Task: estimate the r2SCAN+rVV10 result for C8H20Br2CoO6 (P-1).
Answer: main component Vzz of the EFG tensor at Co 10.2 ×10²¹ V/m², asymmetry parameter of the electric field gradient at Co 0.28, Co quadrupolar coupling constant CQ (absolute value) 103 MHz, highest NQR transition frequency for Co 22.0 MHz, main component Vzz of the EFG tensor at Br 12.8 ×10²¹ V/m² and asymmetry parameter of the electric field gradient at Br 0.55

Q: What does r2SCAN give for HoZnAsO (P4/nmm)?
A: The main component Vzz of the EFG tensor at Zn is -0.85 ×10²¹ V/m², the asymmetry parameter of the electric field gradient at Zn is 0.00, the Zn quadrupolar coupling constant CQ (absolute value) is 2.52 MHz, the highest NQR transition frequency for Zn is 0.756 MHz, the main component Vzz of the EFG tensor at As is 2.52 ×10²¹ V/m² and the asymmetry parameter of the electric field gradient at As is 0.00.

Task: estimate the r2SCAN result for BaCuP (P63/mmc).
Answer: main component Vzz of the EFG tensor at Ba -10.1 ×10²¹ V/m², asymmetry parameter of the electric field gradient at Ba 0.00, Ba quadrupolar coupling constant CQ (absolute value) 57.7 MHz, highest NQR transition frequency for Ba 28.8 MHz, main component Vzz of the EFG tensor at Cu 12.5 ×10²¹ V/m² and asymmetry parameter of the electric field gradient at Cu 0.00

Q: What does r2SCAN+rVV10 give for Ca4SbI5 (C2/m)?
A: The main component Vzz of the EFG tensor at Sb is 1.62 ×10²¹ V/m², the asymmetry parameter of the electric field gradient at Sb is 0.90, the Sb quadrupolar coupling constant CQ (absolute value) is 21.2 MHz and the highest NQR transition frequency for Sb is 5.71 MHz.

Task: estimate the r2SCAN result for TiPd8Cu2 (C2/m).
Answer: main component Vzz of the EFG tensor at Ti 0.54 ×10²¹ V/m², asymmetry parameter of the electric field gradient at Ti 0.64, Ti quadrupolar coupling constant CQ (absolute value) 3.24 MHz, highest NQR transition frequency for Ti 0.664 MHz, main component Vzz of the EFG tensor at Cu 0.65 ×10²¹ V/m² and asymmetry parameter of the electric field gradient at Cu 0.49

Q: What does r2SCAN+rVV10 give for KTl2BS3 (P21/m)?
A: The main component Vzz of the EFG tensor at B is 2.28 ×10²¹ V/m², the asymmetry parameter of the electric field gradient at B is 0.11, the B quadrupolar coupling constant CQ (absolute value) is 2.24 MHz and the highest NQR transition frequency for B is 1.12 MHz.

Task: estimate the r2SCAN result for Ag2ZnF5 (Cc).
Answer: main component Vzz of the EFG tensor at Zn 3.79 ×10²¹ V/m², asymmetry parameter of the electric field gradient at Zn 0.34, Zn quadrupolar coupling constant CQ (absolute value) 11.2 MHz and highest NQR transition frequency for Zn 3.28 MHz

Q: What does r2SCAN give for FeRh5Ga4 (P4/mmm)?
A: The main component Vzz of the EFG tensor at Fe is 1.21 ×10²¹ V/m² and the asymmetry parameter of the electric field gradient at Fe is 0.00.

Q: What does r2SCAN give for Ta5Ru6Al (Immm)?
A: The main component Vzz of the EFG tensor at Al is -0.60 ×10²¹ V/m², the asymmetry parameter of the electric field gradient at Al is 0.31, the Al quadrupolar coupling constant CQ (absolute value) is 2.12 MHz and the highest NQR transition frequency for Al is 0.623 MHz.

Q: What does r2SCAN give for SrYIrO6 (P-31c)?
A: The main component Vzz of the EFG tensor at Sr is -0.83 ×10²¹ V/m², the asymmetry parameter of the electric field gradient at Sr is 0.00, the Sr quadrupolar coupling constant CQ (absolute value) is 6.12 MHz, the highest NQR transition frequency for Sr is 1.02 MHz, the main component Vzz of the EFG tensor at Y is 6.06 ×10²¹ V/m² and the asymmetry parameter of the electric field gradient at Y is 0.00.

Q: What does r2SCAN+U give for SrCo3(P2O7)2 (P21/c)?
A: The main component Vzz of the EFG tensor at Sr is -4.03 ×10²¹ V/m², the asymmetry parameter of the electric field gradient at Sr is 0.70, the Sr quadrupolar coupling constant CQ (absolute value) is 29.7 MHz and the highest NQR transition frequency for Sr is 4.75 MHz.

Task: estimate the r2SCAN result for ZrFe2SiC (Cmcm).
Answer: main component Vzz of the EFG tensor at Zr 5.37 ×10²¹ V/m², asymmetry parameter of the electric field gradient at Zr 0.16, Zr quadrupolar coupling constant CQ (absolute value) 22.9 MHz, highest NQR transition frequency for Zr 6.83 MHz, main component Vzz of the EFG tensor at Fe 2.39 ×10²¹ V/m² and asymmetry parameter of the electric field gradient at Fe 0.73

Q: What does r2SCAN+rVV10 give for BaCa2F (Fd-3m)?
A: The main component Vzz of the EFG tensor at Ba is 0.00 ×10²¹ V/m², the main component Vzz of the EFG tensor at Ca is -4.09 ×10²¹ V/m², the asymmetry parameter of the electric field gradient at Ca is 0.00, the Ca quadrupolar coupling constant CQ (absolute value) is 4.04 MHz, the highest NQR transition frequency for Ca is 0.865 MHz and the main component Vzz of the EFG tensor at F is 0.00 ×10²¹ V/m².

Q: What does r2SCAN+rVV10 give for NpSeBr9 (P21/m)?
A: The main component Vzz of the EFG tensor at Se is -13.8 ×10²¹ V/m² and the asymmetry parameter of the electric field gradient at Se is 0.30.

Task: estimate the r2SCAN result for ordered W0.75Mo0.25 (P2/m).
Answer: main component Vzz of the EFG tensor at Mo 1.15 ×10²¹ V/m², asymmetry parameter of the electric field gradient at Mo 0.34, Mo quadrupolar coupling constant CQ (absolute value) 0.610 MHz and highest NQR transition frequency for Mo 0.179 MHz

Task: estimate the r2SCAN result for Ti3GeO8 (C222).
Answer: main component Vzz of the EFG tensor at Ge -0.123 ×10²¹ V/m², asymmetry parameter of the electric field gradient at Ge 0.20, Ge quadrupolar coupling constant CQ (absolute value) 0.583 MHz and highest NQR transition frequency for Ge 0.097 MHz